| crystal | symmetry | method | remark | result |
|---|---|---|---|---|
| tetragonal Ce3Mo2N6 | I4/mmm | DFT (r2SCAN) | - | volume of the conventional unit cell 303.6 Å³; number of atoms in the cell 22; volume per atom 13.80 Å³ |
| tetragonal Sr2Ti2Sb2OF2 | I4/mmm | DFT (r2SCAN) | - | volume of the conventional unit cell (18 atoms) 355.7 Å³ |
| tetragonal DyIrSi3 | I4mm | HSE12s | - | volume of the conventional unit cell 168.4 Å³; number of formula units Z 2 |
| InAl2N3 | Cmc21 | HSEsol | - | volume of the conventional unit cell 278.9 Å³; number of atoms in the cell 24; volume per atom 11.62 Å³ |
| rhombohedral Sr2Au3Si | R-3m | HISS | - | volume of the conventional unit cell (hexagonal axes, Z = 3) 398.1 Å³ |
| orthorhombic Y2Ag4Zn3 | Fmmm | DFT (r2SCAN) | - | volume of the conventional unit cell (Z = 4) 668.2 Å³ |
| rhombohedral VRh3 | R-3m | DFT (PBEsol) | - | volume of the conventional unit cell (hexagonal axes) 158.9 Å³; number of formula units Z 3 |
| C5H9Cl4Hg2NO2 | P1 | SevenNet-0+D3(BJ) (machine-learned potential) | - | volume of the conventional unit cell 627.9 Å³; number of atoms in the cell 46 |
| tetragonal MgTiCu2 | I4/mmm | DFT (r2SCAN) | - | volume of the conventional unit cell 231.5 Å³; number of atoms in the cell 16 |
| NaCl-type LaS | - | DFT (PBEsol) | - | volume of the conventional unit cell 195.6 Å³; number of formula units Z 4 |
| PuRu2 | P63/mmc | DFT (r2SCAN) | doubtful | volume of the conventional unit cell 212.2 Å³; number of formula units Z 4 |
| tetragonal Be2TeSe | P-4m2 | rSCAN | - | volume of the conventional unit cell 79.30 Å³; number of formula units Z 1 |